{"compound": "alpha-TeO2", "space_group": "P41212", "method": "DFT-r2SCAN", "net magnetic moment μ [Bohr magnetons per atom]": 0.00}
{"compound": "Pt2CoIn", "space_group": "P4/mmm", "method": "PET-OMat-S (machine-learned potential)", "volume per atom [Å³ per atom]": 15.7}
{"compound": "BaPb3Fe2Nb2O12", "space_group": "Pmn2_1", "method": "r²SCAN+U", "calculated density [g/cm3]": 7.85, "decomposition energy ΔEd (compound minus competing phases) [meV atom⁻¹]": 16}
{"compound": "SbPoCl", "space_group": "P6_3mc", "method": "DFT-HSE06", "computed bandgap [eV]": 0.78}
{"compound": "Na2Ba2UO2S4", "space_group": "P-1", "system": "T = 300 K", "method": "DFT-r2SCAN", "κL along a in a single 100 nm grain [W/(m K)]": 0.89, "intragrain lattice thermal conductivity along b for a grain size of 100 nm [W/(m K)]": 0.73, "intragranular κ_lat along the c axis (grain size 100 nm) [W/(m K)]": 0.79}
{"compound": "CuMg2F6", "space_group": "Cmce", "method": "r²SCAN+U", "energy above the ground-state hull [meV atom⁻¹]": 85, "calculated density [g/cm3]": 3.93}
{"compound": "Na2Cd2GeSn", "space_group": "P-6m2", "method": "DFT-HSE06", "electronic density of states near the Fermi level (within about 0.2 eV) [states/eV per atom]": 0.222}
{"compound": "AgNiAlF6", "space_group": "P-31c", "method": "r²SCAN+U", "ab-plane effective electron mass [m_0]": 0.58, "electron mass parallel to the c-axis [m_0]": 0.56}
{"compound": "calcium titanate", "space_group": "R-3c", "method": "B3LYP", "net magnetic moment μ [Bohr magnetons per atom]": 0.00}
{"compound": "Zr12Al3Sb", "space_group": "Pmmm", "method": "DFT-r2SCAN", "ωp [eV]": 3.07, "rms Fermi velocity ⟨v_F²⟩^(1/2) [×10⁵ m/s]": 2.91, "ρ·λ [×10⁻¹⁶ Ω m²]": 16.2, "minimum unscreened plasma frequency [eV]": 2.76, "ħω_p (max) [eV]": 3.26, "ρλ along the most favorable axis [×10⁻¹⁶ Ω m²]": 14.7}
{"compound": "strontium nitrate", "space_group": "Pa-3", "system": "Na_{Sr} center, in equilibrium with the host's decomposition products", "method": "r²SCAN with HSE06 band edges", "remark": "further charges may be stable", "formation energy with the Fermi level at midgap [eV]": 1.80}
{"compound": "Li4Sn5O12", "space_group": "C2/c", "method": "Boltzmann equation in r²SCAN+U", "κ_lat anisotropy ratio (max/min) at room temperature from BTE calculations using r2SCAN with a Hubbard U correction": 1.77, "r2SCAN+U BTE phonon thermal conductivity κph in the direction of poorest heat conduction at room temperature [W/(m K)]": 3.78, "mean fractional phonon linewidth ⟨Γ/ω⟩ at room temperature from r²SCAN+U [%]": 2.4, "Tr(κph)/3 at room temperature from the phonon Boltzmann equation at the r2SCAN+U level [W/(m K)]": 5.15}
{"compound": "LaPtPdGa2", "space_group": "Cmme", "system": "Fe_{Pt} center, site fraction 1/6", "method": "DFT-r2SCAN", "electronic density of states near the Fermi level (within about 0.4 eV) [states/eV per atom]": 0.584, "DOS spin polarization near EF [%]": -2.31, "total spin moment ms of the cell [μ_B]": 2.271, "largest single-site spin moment (m_max) [μ_B]": 2.710}
{"compound": "Ti3SnO8", "space_group": "P-43m", "method": "HSE12s+SOC", "wavenumber of the lowest-lying optical phonon at the Brillouin zone centre (negative if imaginary) [1/cm]": -219.6}
{"compound": "Sr3CaTe4", "space_group": "Cmmm", "method": "r²SCAN+rVV10", "average frequency weighted by the Sr partial VDOS [1/cm]": 109, "average frequency weighted by the Ca partial VDOS [1/cm]": 146, "average frequency weighted by the Te partial VDOS [1/cm]": 90}
{"compound": "Sc2IrPd3Si4", "space_group": "P-4m2", "method": "DFT-r2SCAN", "ε2^inter(3 eV)": 14, "ε2^inter(5 eV)": 7.2}
{"compound": "Rb2GaNp3O12", "space_group": "R-3m", "method": "DFT-r2SCAN", "spin polarization at EF [%]": 99}
{"compound": "Ga4TiO8", "space_group": "C2/m", "system": "Ti_{Ga} center, Wyckoff position 4i (0.24, 0, 0.64)", "method": "r²SCAN with HSE06 band edges", "remark": "further charges may be stable", "emission FWHM at room temperature for hole capture in charge state 0 [eV]": 0.64}
{"compound": "Sc4GeTe2Se", "space_group": "P2/m", "method": "DFT-r2SCAN", "average imaginary part of the interband relative permittivity (800–2500 nm)": 8.4}
{"compound": "CoAs2Te2O10", "space_group": "P-1", "method": "r²SCAN+U", "energy above the ground-state hull [meV atom⁻¹]": 62, "calculated density [g/cm3]": 6.15, "formation energy with SOC [eV atom⁻¹]": -1.255}
{"compound": "Hf2ZrBi", "space_group": "P2_1/m", "method": "DFT-r2SCAN", "ρλ product along the least favorable axis [×10⁻¹⁶ Ω m²]": 33.5}
{"compound": "CsLi3Sn4Br12", "space_group": "Im-3", "method": "r²SCAN+rVV10", "enthalpy of formation [eV atom⁻¹]": -1.17}
{"compound": "ScPaTi2O8", "space_group": "I-4", "method": "DFT-HSE06", "computed bandgap [eV]": 4.58}
{"compound": "LiSbS", "space_group": "P2_1/m", "method": "vdW-DF2", "bulk elastic modulus [GPa]": 25}
{"compound": "RbKTiO3", "space_group": "P2_1/m", "method": "DFT-HSE06", "computed bandgap [eV]": 5.28}
{"compound": "copper molybdate-III", "space_group": "P-1", "system": "T = 600 K", "method": "DFT-r2SCAN", "v_median of heat carriers along the axis of largest κ [km s⁻¹]": 2.5, "median lifetime of heat-carrying phonons along the direction of highest thermal conductivity [ps]": 2.7}
{"compound": "HgSn2Bi2", "space_group": "I4/mmm", "system": "Bi 4f core electrons, reference: bismuth, in space group 166", "method": "DFT-r2SCAN", "binding energy below the Fermi energy [eV]": 156.90, "core-level binding energy shift [eV]": -0.10, "initial-state contribution to the binding energy shift [eV]": 0.17, "final-state screening contribution to the chemical shift [eV]": -0.27}
{"compound": "YbSi2", "space_group": "I41/amd", "method": "DFT-r2SCAN", "L* (CIELAB colour)": 80, "CIELAB a*": -1, "CIELAB b* (+ yellow, − blue)": 10, "CIE 1976 a,b chroma": 10}
{"compound": "MgIn2S4", "space_group": "Fd-3m", "system": "interstitial S, in the growth that favours it most", "method": "r²SCAN with HSE06 band edges", "remark": "further charges may be stable", "formation energy in the +4 charge state with the Fermi level at the valence band maximum [eV]": -1.00, "formation energy in the +3 charge state with the Fermi level at the valence band maximum [eV]": -0.31, "formation energy in the +2 charge state with the Fermi level at the valence band maximum [eV]": -0.05, "formation energy in the +1 charge state with the Fermi level at the valence band maximum [eV]": 0.50, "formation energy in the 0 charge state with the Fermi level at the valence band maximum [eV]": 1.50, "formation energy in the -1 charge state with the Fermi level at the valence band maximum [eV]": 4.68}
{"compound": "strontium stannate", "space_group": "Imma", "system": "oxygen diffusion via vacancies, ion charge: -2, path: the easiest", "method": "r²SCAN on a learned potential's paths", "migration barrier [eV]": 0.68}
{"compound": "CaAsP", "space_group": "Pm", "system": "T = 600 K", "method": "DFT-r2SCAN", "κL along a in a single 100 nm grain [W/(m K)]": 1.1, "intragrain lattice thermal conductivity along b for a grain size of 100 nm [W/(m K)]": 3.0, "intragranular κ_lat along the c axis (grain size 100 nm) [W/(m K)]": 0.94}
{"compound": "1L-PtSeS/1L-MoSeS", "method": "r²SCAN+rVV10 with HSE06 band edges", "remark": "this method failed a lab check: barrier for holes", "ΔEv (MoSeS relative to PtSeS) [eV]": 0.394}